First-principles data

* HfPt4 (P4/m): r2SCAN shear modulus 97 GPa, E 258 GPa